crystal, symmetry, case, lab value, theory, remark, result
B20 AuBe, -, -, -, DFT-r2SCAN, -, bare intraband plasma frequency ħω_p 5.29 eV; lowest volume plasmon energy Ep 15.59 eV; Q_LSP (−ε′/ε″) at 633 nm 0.77; solar absorptance αs (opaque) 34 %; light transmittance τv of a 10 nm layer 30 %; average interband ε₂ between 800 and 2500 nm 41
orthorhombic Re-Mn compound Re6Mn23, Fmm2, -, -, DFT-r2SCAN, -, net spin moment 0.00 μB/atom
cubic strontium palladium silicide (SrPdSi), P213, -, -, DFT-r2SCAN, -, bulk modulus B0 75 GPa
tetragonal Sr-Pd-Au-In compound SrPdAuIn2, P4/nmm, -, -, DFT-r2SCAN, -, "5p-projected electron count per In site in the occupied bands 2.3; indium 5p band centre (filled states only, Fermi level at zero) -2.67 eV"
tetragonal chromium palladium antimonide (CrPd5Sb), P4/mmm, -, -, DFT-r2SCAN, -, "plasma energy 3.68 eV; vF,rms 4.24 ×10⁵ m/s; bulk resistivity × electron mean free path 16.4 ×10⁻¹⁶ Ω m²; ωp,min 3.63 eV; plasma frequency along the direction where it is highest 3.79 eV; product of bulk resistivity and mean free path (ρ0λ) along the optimal axis 15.3 ×10⁻¹⁶ Ω m²"
CaMgZn2Al, I-4m2, -, -, DFT-r2SCAN, -, average volume per atom 20.6 Å³/atom
Gd6C3Cl5, C2/m, -, -, DFT-r2SCAN, -, Fermi-level DOS projected onto Gd 5d orbitals (per eV per Gd atom) 0.21; Fermi-level DOS projected onto Gd 4f orbitals (per eV per Gd atom) 0.005; Fermi-level DOS projected onto C 2p orbitals (per eV per C atom) 0.028; Fermi-level DOS projected onto Cl 3p orbitals (per eV per Cl atom) 0.010
cubic strontium calcium niobium oxide (Sr4CaNb3O12), Im-3m, -, -, DFT-r2SCAN, -, reflectivity (450 nm) 13 %; reflectivity (550 nm) 11 %; reflectivity (633 nm) 8 %; reflectivity (650 nm) 8 %
orthorhombic Sr2YGaCr2O7, Ima2, -, -, DFT-r2SCAN, -, average chromium spin moment with its induced spin polarisation included 3.48 Bohr magnetons
amorphous Ge50As12Te38, -, -, -, r2SCAN+rVV10, a learned potential made the glass; this method failed its lab check; its conductivities tend to be low, Allen-Feldman thermal conductivity at 600 K 0.181 W m-1 K-1
Fm-3m ScAs(100) on P-6m2 NbN(10-10), -, -, -, r2SCAN+rVV10, -, work of separation 1.02 J/m²; shortest film–substrate distance 1.94 Å; contact potential -1.27 eV
monoclinic lithium nickel oxide (LiNiO2), C2/m, -, -, r2SCAN+U, -, average volume per atom 8.4 Å³/atom
orthorhombic barium copper oxide (BaCuO2), Cmcm, -, -, r2SCAN+U with independent particles and r2SCAN+U's gap, -, ε∞ (IPA) 5.57; optical absorption coefficient α at 589 nm 37.34 per μm
CaScMg2Pd4, R-3m, -, -, DFT-r2SCAN, -, 400–700 nm absorption cross section per volume of a sphere in water in the small-particle limit 34 μm²/μm³; 700–1350 nm absorption cross section per volume of a sphere in water in the small-particle limit 3.9 μm²/μm³
AgMg2InS4, I-42m, "Sr on Ag's site, in the growth that favours it most", -, r2SCAN with HSE06 band edges, further charges may be stable, defect formation energy of the +1 charge state for EF at the valence band edge -0.24 eV; defect formation energy of the -1 charge state for EF at the valence band edge 5.63 eV
tetragonal Y-Ag-Au-Al compound Y2Ag3AuAl4, P-4m2, -, -, DFT-r2SCAN, -, bulk modulus B0 95 GPa
triclinic MgFe4(PO4)4, P-1, -, -, r2SCAN+U, -, elastic constant C24 13.5 GPa; elastic constant C25 -4.4 GPa; elastic constant C26 -8.8 GPa; elastic constant C34 8.9 GPa; elastic constant C35 -17.7 GPa; elastic constant C36 -1.2 GPa
NbNi3Si4, R3, -, -, DFT (LDA), -, electronic density of states near the Fermi level (within about 0.2 eV) 0.507 states/eV per atom
Ni4Rh2Pt3, C2/m, -, -, DFT-r2SCAN, -, "plasma energy 5.31 eV; vF,rms 3.85 ×10⁵ m/s; bulk resistivity × electron mean free path 8.05 ×10⁻¹⁶ Ω m²; ωp,min 4.59 eV; plasma frequency along the direction where it is highest 5.69 eV; product of bulk resistivity and mean free path (ρ0λ) along the optimal axis 7.22 ×10⁻¹⁶ Ω m²"
orthorhombic SnGeO4, Cmmm, +2.4% biaxial strain in the (100) plane, -, vdW-DF-C09, -, hole effective mass (harmonic mean over directions) 1.463 m₀
PrCd11, Pm-3m, -, -, DFT-r2SCAN, -, enthalpy of formation -0.19 eV per atom
high-temperature BaSiO3, -, -, "density 4.399 g/cm³ (orthorhombic, 298 K)", DFT-r2SCAN, -, energy above hull (E_hull) 15 meV/atom; atomization energy per atom 6.27 eV per atom; D_calc 4.41 g cm⁻³
GeSiO4, I-4, holes, -, r2SCAN + spin-orbit coupling, "The holes are so heavy that they may hop rather than move in bands, which the calculation assumes", maximum power factor per unit relaxation time (PF/τ) at 300 K 15 ×10¹⁰ W/(m K² s); maximum power factor per unit relaxation time (PF/τ) at 600 K 14 ×10¹⁰ W/(m K² s); maximum power factor per unit relaxation time (PF/τ) at 900 K 13 ×10¹⁰ W/(m K² s)
rhombohedral scandium indium yttrium nitride (Sc3InYN5), R3m, -, -, DFT-r2SCAN, -, average volume per atom 12.3 Å³/atom